With DFT-PBEsol, we obtain for Y2Au6Cd [I4/mmm] a shear modulus of 31 GPa and a Young's modulus of 85 GPa.
Calculations on Sr2Zn7Al [P-4m2] with DFT-r2SCAN yield a shear modulus of 27.7 GPa, a Young's modulus of 71.4 GPa, a Poisson ratio of 0.29, a density of 5.45 g/cm³, a hydrostatic bulk modulus of 56.8 GPa and a universal anisotropy index of 0.85.